DFT results

Compound & Symmetry & Method & Result \\
\hline
cubic Ca$_4$Rh$_6$InP$_6$ & #229 & PBEsol & cell volume (Z = 2) 564.4 Å³ \\
monoclinic Hf$_2$ON$_2$ & #12 & r2SCAN & cell volume 269.8 Å³; number of atoms in the cell 20 \\
cubic SnAu & #221 & HSE12 & cell volume (2 atoms) 43.43 Å³ \\
hcp Dy & P63/mmc & r2SCAN & cell volume 64.58 Å³; number of atoms in the cell 2 \\